| compound | symmetry | case | method | remark | result | lab value |
|---|---|---|---|---|---|---|
| InGaS2 | C2/c | - | r²SCAN | - | average electronic part of the relative permittivity 8.332; orientationally averaged refractive index in the long-wavelength limit 2.886 | - |
| MgVRh2 | Fm-3m | - | r²SCAN | - | reflectance at 450 nm 55 %; reflectance at 550 nm 55 %; reflectance at 633 nm 55 %; reflectance at 650 nm 55 % | - |
| Ni9Ga2Ge | P4/mmm | - | r²SCAN | - | magnetic polarization J 0.20 T; spin polarisation P(EF) -68 % | - |
| ferroelectric tin hypothiodiphosphate | - | - | PBEsol | - | computed energy band gap 1.59 eV | - |
| HfAs2O7 (hafnium pyroarsenate) | P2_1/c | native arsenic interstitial (As_{i}) | DD-RSH-CAM | further charges may be stable | (-/0) charge transition level above the VBM 5.57 eV; (-/0) charge transition level below the CBM 3.31 eV; (2-/-) charge transition level above the VBM 6.94 eV; (2-/-) charge transition level below the CBM 1.94 eV; (3-/2-) charge transition level above the VBM 8.16 eV; (3-/2-) charge transition level below the CBM 0.71 eV | - |
| Au2ZnSiS2Te2 | C2 | - | PBEsol | doubtful: two programs disagree under PBEsol | electron band mass 0.28 m_0 | - |
| Ti3Nb3Sb2 | Pmm2 | - | r²SCAN | - | bulk modulus B0 147 GPa | - |
| Cs2Sb3Te6 | C2/m | - | r2SCAN+rVV10, from the Fermi surface | - | average unscreened plasma frequency 1.77 eV | - |
| BaNd2CuO5 | P4/mbm | at 300 K | r²SCAN | - | κ_lat (a axis) 3.7 W/mK; lattice thermal conductivity along the b axis 3.7 W/mK; c-axis lattice thermal conductivity 3.9 W/mK | - |
| perovskite calcium titanium oxide | Pnma | - | r²SCAN | - | clamped-ion dielectric permittivity ε(∞) 5.64; lowest optical phonon frequency at Γ -28 cm^-1; max. Gamma-point phonon frequency (incl. LO/TO splitting) 813 cm^-1 | electronic permittivity = 6 (from n squared) |
| BaLaZnNbO6 | P1 | - | r²SCAN | without LO-TO splitting | highest phonon wavenumber at q = 0 (without LO–TO splitting) 752 cm^-1 | - |
| Hf2Fe2Si2C | C2/m | - | r²SCAN | - | second-order elastic constant C11 329 GPa; second-order elastic constant C12 84.4 GPa; second-order elastic constant C22 330 GPa; second-order elastic constant C23 141 GPa; second-order elastic constant C33 304 GPa | - |